Within r2SCAN, Ca3WO6 [P21/c] is found to have a magnetization M of 0.00 μ_B/atom.